First-principles data

We ran PBEsol on Lu3PtAu2 [P4/mmm] and found that its volume of the unit cell is 122.8 Å³ and its number of formula units Z is 1. When AgBe3AlO5 [R3m] is calculated with r²SCAN, the volume of the unit cell (hexagonal axes) is 253.8 Å³ and the number of atoms in the cell is 30. We ran MACE-MPA-0 (machine-learned potential) on MoRh2Co [Amm2] and found that its volume of the unit cell (Z = 4) is 217.3 Å³. We ran r2SCAN+rVV10 on PoO(TeO3) [Pnma] and found that its volume of the unit cell is 378.5 Å³ and its number of formula units Z is 4. When C54 TiGe2 [Fddd] is calculated with PBEsol, the volume of the unit cell is 371.8 Å³ and the number of formula units Z is 8. When La2ScGaC [P4/mmm] is calculated with PET-OMAD-S (machine-learned potential), the volume of the unit cell is 120.0 Å³ and the number of formula units Z is 1. When Tc2ZnSi3 [Amm2] is calculated with r²SCAN, the volume of the unit cell (12 atoms) is 155.5 Å³. When Li8Eu2Nd5Ge10 [Cmmm] is calculated with PBE+U, the volume of the unit cell (50 atoms) is 1055 Å³. When CsSnBrCl2 perovskite [P4/mmm] is calculated with HSEsol, the volume of the unit cell (5 atoms) is 177.1 Å³. When LiYTi2O6 [R3] is calculated with HSE06, the volume of the unit cell (hexagonal axes) is 325.3 Å³ and the number of formula units Z is 3. When ordered Ba0.5Sr0.5ZrO3 [Cmmm] is calculated with PBE, the volume of the unit cell (20 atoms) is 294.1 Å³. We ran HSE06 on ThZrTiO6 [Cm] and found that its volume of the unit cell is 246.9 Å³ and its number of atoms in the cell is 18. We ran PBE on LiO [P-62m] and found that its volume of the unit cell (12 atoms) is 102.6 Å³ and its volume per atom is 8.549 Å³. When LiMnVF6 [P321] is calculated with PBE+U, the volume of the unit cell (27 atoms) is 321.6 Å³. When C5SnN8 [I-4] is calculated with PET-OMat-S (machine-learned potential), the volume of the unit cell is 252.9 Å³ and the number of formula units Z is 2. We ran EAM (force field) on Au7Al [I4/mmm] and found that its volume of the unit cell (16 atoms) is 271.8 Å³ and its volume per atom is 16.99 Å³. We ran r2SCAN+rVV10 on C10H10Br2HgN6O2 [P-1] and found that its volume of the unit cell (Z = 1) is 351.2 Å³. We ran PBEsol on δ-Al3Ni2 and found that its volume of the unit cell (5 atoms) is 67.44 Å³. When La2AlGe2 [Cmcm] is calculated with r²SCAN, the volume of the unit cell is 505.6 Å³, the number of atoms in the cell is 20 and the volume per atom is 25.28 Å³. We ran r²SCAN on Ra3Ga2Ge4O14 [P321] and found that its volume of the unit cell is 334.4 Å³ and its number of atoms in the cell is 23. We ran PBEsol on Cu2CdSiTe4 [Ama2] and found that its volume of the unit cell (Z = 4) is 877.1 Å³. When Ga2AlSb3 [F222] is calculated with AM05, the volume of the unit cell (24 atoms) is 558.9 Å³. We ran Stillinger-Weber (force field) on Hg3ZnS2Te2 [P3m1] and found that its volume of the unit cell is 222.0 Å³ and its number of formula units Z is 1. When Ca2NiN2 [C2/m] is calculated with PBEsol, the volume of the unit cell (Z = 4) is 293.6 Å³. When Au3NbTe4 [P-43m] is calculated with SevenNet-0 (machine-learned potential), the volume of the unit cell is 267.1 Å³ and the number of formula units Z is 1. We ran PBE+U on Rb3B2V3O12 [P31m] and found that its volume of the unit cell is 320.2 Å³, its number of formula units Z is 1 and its volume per atom is 16.01 Å³. We ran HSE06 on Cr5Cu [Cmmm] and found that its volume of the unit cell is 134.8 Å³, its number of formula units Z is 2 and its volume per atom is 11.23 Å³. We ran HSE06 on MgCd2ZnTe4 [Cm] and found that its volume of the unit cell is 533.6 Å³ and its number of formula units Z is 2. When Ba2LaAu2Zn [P4/mmm] is calculated with r²SCAN, the volume of the unit cell is 183.4 Å³ and the number of formula units Z is 1. When CoMn3O7 [R-3] is calculated with PBE+U, the volume of the unit cell (hexagonal axes) is 739.2 Å³ and the number of atoms in the cell is 66. We ran r²SCAN on ZnBe13S15 [Cm] and found that its volume of the unit cell (Z = 2) is 861.9 Å³ and its volume per atom is 14.86 Å³. We ran r²SCAN on Na12Sr4Cd4GeTe12 [I23] and found that its volume of the unit cell is 2078 Å³ and its number of atoms in the cell is 66.